Ga2AsN [Cm]
functional: DFT (PBEsol)
cell volume (Z = 6): 387.5 Å³
volume per atom: 16.15 Å³

La₂CuRuO₆ [#12]
functional: DFT (r2SCAN)
unit cell volume: 250.0 Å³
number of atoms in the cell: 20